Crystal & Space group & Method & Longitudinal speed of sound in a polycrystal [km/s] & Transverse speed of sound in a polycrystal [km/s] & Elastic Debye temperature [K] \\
\hline
monoclinic TiMoGe2Si2 & No. 5 & GGA-PBEsol & 6.810 & 4.066 & 551.4 \\